Computed values

MgCoGe2O6 [P21/c] was studied in r2SCAN+U, where its me* (DOS) equals 0.38 m0, its NC (300 K) equals 5.8e+18 cm⁻³, its energy of the next same-spin conduction band above the lowest conduction band equals 0.97 eV, its effective mass (holes) equals 15 m0, its hole DOS effective mass equals 8.1 m0 and its effective density of states in the valence band at 300 K equals 5.8e+20 cm⁻³.
Within r2SCAN+rVV10, CsZnScTe2Se [Cmcm] is found to have a me* (DOS) of 1.2 m0, a NC (300 K) of 3.5e+19 cm⁻³, a spacing of the two lowest CBs of 0.07 eV, an effective mass (holes) of 0.43 m0, a hole DOS effective mass of 0.92 m0 and an effective density of states in the valence band at 300 K of 2.2e+19 cm⁻³.
C14H10O2 [P-1, #2] was studied in r2SCAN+rVV10, where its me* (DOS) equals 4.5 m0, its NC (300 K) equals 2.4e+20 cm⁻³, its spacing of the two lowest CBs equals 0.14 eV, its effective mass (holes) equals 3.1 m0, its hole DOS effective mass equals 3.7 m0 and its effective density of states in the valence band at 300 K equals 1.8e+20 cm⁻³.
Within r2SCAN+rVV10, C8H16Cl2N4O2 [P2_1, #4] is found to have a me* (DOS) of 3.7 m0, a NC (300 K) of 1.8e+20 cm⁻³, a spacing of the two lowest CBs of 0.38 eV, an effective mass (holes) of 17 m0, a hole DOS effective mass of 19 m0 and an effective density of states in the valence band at 300 K of 2.1e+21 cm⁻³.
Within r²SCAN, Rb2Te2O7 [Pbam] is found to have a me* (DOS) of 0.54 m0, a NC (300 K) of 9.9e+18 cm⁻³, a spacing of the two lowest CBs of 0.22 eV, an effective mass (holes) of 2.7 m0, a hole DOS effective mass of 5.4 m0 and an effective density of states in the valence band at 300 K of 3.1e+20 cm⁻³.
CaMgCdCl6 [P-31c, #163] was studied in r2SCAN+rVV10, where its me* (DOS) equals 0.54 m0, its NC (300 K) equals 9.9e+18 cm⁻³, its spacing of the two lowest CBs equals 0.43 eV, its effective mass (holes) equals 6.8 m0, its hole DOS effective mass equals 11 m0 and its effective density of states in the valence band at 300 K equals 9.1e+20 cm⁻³.
ordered Sr0.5Ca0.5Se [P6_3/mmc, #194] was studied in r2SCAN+rVV10, where its me* (DOS) equals 1.1 m0, its NC (300 K) equals 3e+19 cm⁻³, its spacing of the two lowest CBs equals 0.66 eV, its effective mass (holes) equals 0.55 m0, its hole DOS effective mass equals 1.0 m0 and its effective density of states in the valence band at 300 K equals 2.6e+19 cm⁻³.
Within r2SCAN+U, Na6Fe2(CO3)4(SO4) [Fddd, #70] is found to have a me* (DOS) of 11 m0, a NC (300 K) of 9.2e+20 cm⁻³, an energy of the next same-spin conduction band above the lowest conduction band of 0.00 eV, an effective mass (holes) of 26 m0, a hole DOS effective mass of 17 m0 and an effective density of states in the valence band at 300 K of 1.8e+21 cm⁻³.
Within r2SCAN+rVV10, C8H5BrCl3N3 [P2_1/m, #11] is found to have a me* (DOS) of 6.1 m0, a NC (300 K) of 3.8e+20 cm⁻³, a spacing of the two lowest CBs of 0.00 eV, an effective mass (holes) of 15 m0, a hole DOS effective mass of 11 m0 and an effective density of states in the valence band at 300 K of 9.3e+20 cm⁻³.
LiTlAg2Br6 [R3] was studied in r2SCAN+rVV10, where its me* (DOS) equals 0.39 m0, its NC (300 K) equals 6.1e+18 cm⁻³, its spacing of the two lowest CBs equals 2.83 eV, its effective mass (holes) equals 2.4 m0, its hole DOS effective mass equals 5.3 m0 and its effective density of states in the valence band at 300 K equals 3.1e+20 cm⁻³.
Al2(SeO4)3 [R-3, #148] was studied in r²SCAN, where its me* (DOS) equals 0.62 m0, its NC (300 K) equals 1.2e+19 cm⁻³, its spacing of the two lowest CBs equals 1.24 eV, its effective mass (holes) equals 12 m0, its hole DOS effective mass equals 18 m0 and its effective density of states in the valence band at 300 K equals 2e+21 cm⁻³.
Within r2SCAN+rVV10, KPbTbBr6 [P-31c] is found to have a me* (DOS) of 4.8 m0, a NC (300 K) of 2.6e+20 cm⁻³, a spacing of the two lowest CBs of 0.00 eV, an effective mass (holes) of 6.0 m0, a hole DOS effective mass of 11 m0 and an effective density of states in the valence band at 300 K of 8.7e+20 cm⁻³.
RhRuF6 [P312, #149] was studied in r²SCAN, where its me* (DOS) equals 17 m0, its NC (300 K) equals 1.8e+21 cm⁻³, its energy of the next same-spin conduction band above the lowest conduction band equals 0.04 eV, its effective mass (holes) equals 5.8 m0, its hole DOS effective mass equals 11 m0 and its effective density of states in the valence band at 300 K equals 9.3e+20 cm⁻³.
Within r²SCAN, LaBiO3 [Pnma, #62] is found to have a me* (DOS) of 3.3 m0, a NC (300 K) of 1.5e+20 cm⁻³, a spacing of the two lowest CBs of 0.00 eV, an effective mass (holes) of 1.3 m0, a hole DOS effective mass of 1.3 m0 and an effective density of states in the valence band at 300 K of 3.9e+19 cm⁻³.
Within r²SCAN, elpasolite K2NaInF6 is found to have a me* (DOS) of 0.60 m0, a NC (300 K) of 1.2e+19 cm⁻³, a spacing of the two lowest CBs of 3.93 eV, an effective mass (holes) of 11 m0, a hole DOS effective mass of 36 m0 and an effective density of states in the valence band at 300 K of 5.5e+21 cm⁻³.
C11H12N2O2 [P2_1, #4] was studied in r2SCAN+rVV10, where its me* (DOS) equals 8.0 m0, its NC (300 K) equals 5.7e+20 cm⁻³, its spacing of the two lowest CBs equals 0.00 eV, its effective mass (holes) equals 4.0 m0, its hole DOS effective mass equals 4.8 m0 and its effective density of states in the valence band at 300 K equals 2.6e+20 cm⁻³.
MgCr5S8 [I-4m2, #119] was studied in r²SCAN, where its me* (DOS) equals 1.0 m0, its NC (300 K) equals 2.6e+19 cm⁻³, its energy of the next same-spin conduction band above the lowest conduction band equals 0.65 eV, its energy separation to the opposite-spin conduction band minimum equals 0.80 eV, its effective mass (holes) equals 2.3 m0 and its hole DOS effective mass equals 3.6 m0.
Within r2SCAN+rVV10, TlAgCeBr6 [P-31c] is found to have a me* (DOS) of 39 m0, a NC (300 K) of 6.1e+21 cm⁻³, a spacing of the two lowest CBs of 0.00 eV, an effective mass (holes) of 1.7 m0, a hole DOS effective mass of 2.4 m0 and an effective density of states in the valence band at 300 K of 9.5e+19 cm⁻³.
AgSnSbSe3 [P2_1/m, #11] was studied in r2SCAN+rVV10, where its me* (DOS) equals 0.86 m0, its NC (300 K) equals 2e+19 cm⁻³, its spacing of the two lowest CBs equals 0.26 eV, its effective mass (holes) equals 0.46 m0, its hole DOS effective mass equals 1.2 m0 and its effective density of states in the valence band at 300 K equals 3.1e+19 cm⁻³.
SrMg2TcN4 [Pmn21] was studied in r²SCAN, where its me* (DOS) equals 4.5 m0, its NC (300 K) equals 2.4e+20 cm⁻³, its energy of the next same-spin conduction band above the lowest conduction band equals 0.00 eV, its effective mass (holes) equals 5.3 m0, its hole DOS effective mass equals 9.0 m0 and its effective density of states in the valence band at 300 K equals 6.8e+20 cm⁻³.
Na3POS3 [Cmc2_1, #36] was studied in r²SCAN, where its me* (DOS) equals 0.73 m0, its NC (300 K) equals 1.5e+19 cm⁻³, its spacing of the two lowest CBs equals 0.18 eV, its effective mass (holes) equals 6.3 m0, its hole DOS effective mass equals 6.6 m0 and its effective density of states in the valence band at 300 K equals 4.2e+20 cm⁻³.
Within r²SCAN, LiNbO3 [Pnma, #62] is found to have a me* (DOS) of 1.7 m0, a NC (300 K) of 5.7e+19 cm⁻³, a spacing of the two lowest CBs of 0.00 eV, an effective mass (holes) of 3.1 m0, a hole DOS effective mass of 12 m0 and an effective density of states in the valence band at 300 K of 1e+21 cm⁻³.
Na4Pu3AsS8 [R-3m, #166] was studied in r²SCAN, where its me* (DOS) equals 15 m0, its NC (300 K) equals 1.5e+21 cm⁻³, its energy of the next same-spin conduction band above the lowest conduction band equals 0.00 eV, its energy separation to the opposite-spin conduction band minimum equals 0.15 eV, its hole DOS effective mass equals 19 m0 and its effective density of states in the valence band at 300 K equals 2.1e+21 cm⁻³.
Within r2SCAN+rVV10, Ba2SnSe2S2 [P2_1/m, #11] is found to have a me* (DOS) of 0.49 m0, a NC (300 K) of 8.7e+18 cm⁻³, a spacing of the two lowest CBs of 0.48 eV, an effective mass (holes) of 0.71 m0, a hole DOS effective mass of 1.1 m0 and an effective density of states in the valence band at 300 K of 2.7e+19 cm⁻³.
AcFeHfO5 [C2/c, #15] was studied in r2SCAN+U, where its me* (DOS) equals 15 m0, its NC (300 K) equals 1.5e+21 cm⁻³, its energy of the next same-spin conduction band above the lowest conduction band equals 0.00 eV, its effective mass (holes) equals 4.6 m0, its hole DOS effective mass equals 6.7 m0 and its effective density of states in the valence band at 300 K equals 4.3e+20 cm⁻³.
Within r2SCAN+rVV10, K2DyBiS4 [P2/m] is found to have a me* (DOS) of 0.67 m0, a NC (300 K) of 1.4e+19 cm⁻³, a spacing of the two lowest CBs of 0.35 eV, an effective mass (holes) of 1.1 m0, a hole DOS effective mass of 2.3 m0 and an effective density of states in the valence band at 300 K of 8.9e+19 cm⁻³.
Within r2SCAN+rVV10, C12H6N4 [P-1, #2] is found to have a me* (DOS) of 3.2 m0, a NC (300 K) of 1.4e+20 cm⁻³, a spacing of the two lowest CBs of 0.90 eV, an effective mass (holes) of 2.0 m0, a hole DOS effective mass of 6.6 m0 and an effective density of states in the valence band at 300 K of 4.2e+20 cm⁻³.
Tb3O2(SeO3)2Cl [Pnma] was studied in r²SCAN, where its me* (DOS) equals 4.5 m0, its NC (300 K) equals 2.4e+20 cm⁻³, its spacing of the two lowest CBs equals 0.00 eV, its effective mass (holes) equals 2.5 m0, its hole DOS effective mass equals 5.0 m0 and its effective density of states in the valence band at 300 K equals 2.8e+20 cm⁻³.
Within r2SCAN+rVV10, Zn4MnTe5 [P3m1, #156] is found to have a me* (DOS) of 2.8 m0, a NC (300 K) of 1.2e+20 cm⁻³, an energy of the next same-spin conduction band above the lowest conduction band of 0.02 eV, an effective mass (holes) of 0.77 m0, a hole DOS effective mass of 1.1 m0 and an effective density of states in the valence band at 300 K of 2.7e+19 cm⁻³.
Within r²SCAN, La2InN3 [C2/c, #15] is found to have a me* (DOS) of 0.92 m0, a NC (300 K) of 2.2e+19 cm⁻³, a spacing of the two lowest CBs of 0.18 eV, an effective mass (holes) of 2.1 m0, a hole DOS effective mass of 4.1 m0 and an effective density of states in the valence band at 300 K of 2e+20 cm⁻³.
Within r2SCAN+rVV10, YAlSe3 [Cm, #8] is found to have a me* (DOS) of 0.82 m0, a NC (300 K) of 1.9e+19 cm⁻³, a spacing of the two lowest CBs of 0.91 eV, an effective mass (holes) of 1.2 m0, a hole DOS effective mass of 1.8 m0 and an effective density of states in the valence band at 300 K of 6e+19 cm⁻³.
Within r2SCAN+U, SrCaMnTiO6 [P2_1, #4] is found to have a me* (DOS) of 1.4 m0, a NC (300 K) of 4.3e+19 cm⁻³, an energy of the next same-spin conduction band above the lowest conduction band of 0.03 eV, an effective mass (holes) of 2.9 m0, a hole DOS effective mass of 6.1 m0 and an effective density of states in the valence band at 300 K of 3.8e+20 cm⁻³.